Simulation summary

| crystal | symmetry | system | functional | remark | result |
|---|---|---|---|---|---|
| rhombohedral calcium manganese sulfide Ca4MnS5 | #166 | - | r2SCAN | - | volume per atom 21.9 Å^3/atom |
| rhombohedral Th2SnPo | #166 | - | linear response in PBEsol | - | electron-phonon mass enhancement parameter λ 0.34 |
| vacancy-ordered double perovskite Cs2TeCl6 | Fm-3m | +1% biaxial strain in the (001) plane | HSE06@PBE | - | calculated E_g (direct) 3.660 eV |
| rhombohedral lithium strontium antimonide Li4SrSb2 | #166 | temperature: 600, bands: hse06, doping: 20 | r2SCAN's bands fitted to HSE06's (with spin-orbit coupling) | - | bandgap of the input band structure (HSE06 with spin-orbit coupling, negative if the bands overlap) 0.97 eV |
| triclinic H20Si17O7F14 | #1 | - | HSE06 | - | calculated band gap 4.63 eV |
| monoclinic bismuth indium telluride BiInTe3 | #12 | freestanding sheet, 2 layers | PBE+D3(BJ) | doubtful: the cells may differ in a second way, such as a distortion that only some of them made, so their differences needn't come from the stated change | cleaving energy 0.44 J/m2 |
| hexagonal SrTh2O4(O2) | #194 | - | r2SCAN | - | formation energy from the elements -3.40 eV/atom |
| cubic ScMg intermetallic | #221 | on the lattice of ScAg | r2SCAN | - | electrical resistivity at 300 K 21.7 μΩ·cm |
| tetragonal CaSb2O4 | #123 | - | HSE06 | - | calculated smallest valence-to-conduction band separation at the same k-point 2.51 eV |
| tetragonal strontium manganese oxide Sr4MnO6 | #139 | - | r2SCAN | - | density 5.23 g/cm³; energy relative to competing phases 5 meV/atom; cohesive energy per atom 5.34 eV/atom |
| rhombohedral magnesium gallium sulfide (MgGa2S4) | #166 | - | r2SCAN+rVV10 with independent particles and HSE06's gap | - | electronic contribution to the relative permittivity at the independent-particle level 5.33; polarization-dependent absorption edge shift 0.08 eV; maximum theoretical power conversion efficiency (PCE) of a solar absorber layer 500 nm thick 7.3 %; absorption coefficient at 589 nm 0.00 per μm |
| tetragonal Ti2MoCN2 | #107 | - | PET-OMat-S (machine-learned potential) | - | C44 110.7 GPa; Poisson's ratio (Voigt–Reuss–Hill average) 0.276; v_L (polycrystal) 8.521 km/s; transverse elastic wave velocity in the polycrystal 4.741 km/s; Debye characteristic temperature from elastic data 729.6 K |
| rhombohedral EuSiF6 | #148 | - | r2SCAN+U, with Eu²⁺ and U = 5 eV | - | energy gap E_g including the 4f states at the r2SCAN+U level 4.09 eV |
| tetragonal niobium monoarsenide (NbAs) | #109 | - | r2SCAN | - | width of the spectral range with hyperbolic behavior 0.00 eV; CIELAB chroma C*_ab 3; lightness L* 75; red–green coordinate a* 2; yellowness (b*) 2; solar-weighted absorptance of a planar surface 49 % |
| CsCl-type PdCu | - | +2.4% biaxial strain in the (001) plane, other dimensions held | SevenNet-0 (machine-learned potential) | - | strain energy per atom 13.75 meV/atom; average in-plane stress (tensile positive) 6.320 GPa |
| FeAs2 | Pnnm | - | r2SCAN | - | pressure coefficient of the highest zone-center phonon frequency 3.85 cm⁻¹ per GPa; mode Grüneisen parameter of the highest-frequency zone-center phonon 1.69; pressure coefficient of the highest-frequency Raman mode 2.65 cm⁻¹ per GPa; lowest Grüneisen coefficient of Brillouin-zone-centre vibrations with frequencies exceeding 50 cm⁻¹ 0.86; B (hydrostatic compression) 149 GPa; maximum zone-center phonon frequency without the nonanalytic correction 338 1/cm |